Calculated properties

Compound; Symmetry; Functional; Remark; Energy of mixing from Ti2V3Fe and Ti2Nb3Fe in the R-3m structure [meV/atom]
monoclinic intermetallic Ti2NbV2Fe; C2/m, no. 12; revTPSS; doubtful: it includes the strain energy of another functional's geometry; 28.65